Computed values

| formula | case | functional | remark | result |
|---|---|---|---|---|
| amorphous Si3N4 | Yb on Si's site | DFT-HSE06 | this method missed its lab check in oxides; a learned potential made the glass; only 2 of 6 sites gave a value | std. dev. over sites, vertical level vs. VBM, -1 → 0 0.15 eV |
| Al25Hf12.5O62.5 glass | S_Al center | DFT-HSE06 | this method missed its lab check; a learned potential made the glass | std. dev. over sites, vertical level vs. VBM, +2 → +1 0.47 eV; std. dev. over sites, vertical level vs. VBM, 0 → +1 0.25 eV |
| Hf16.67O66.67Si16.67 glass | Mo_Si center | DFT-HSE06 | this method missed its lab check; a learned potential made the glass | std. dev. over sites, vertical level vs. VBM, +2 → +1 0.34 eV; std. dev. over sites, vertical level vs. VBM, +1 → +2 0.18 eV; std. dev. over sites, vertical level vs. VBM, +1 → 0 0.21 eV; std. dev. over sites, vertical level vs. VBM, 0 → +1 0.39 eV; std. dev. over sites, vertical level vs. VBM, 0 → -1 0.15 eV; std. dev. over sites, vertical level vs. VBM, -1 → 0 0.48 eV |